Calculated properties

MnCr2O4 (Fd-3m) / r²SCAN+rVV10 / volume of the conventional unit cell (Z = 8): 590.2 Å³
TlMn2AgTe4 (I-42m) / DFT-r2SCAN / volume of the conventional unit cell (16 atoms): 530.4 Å³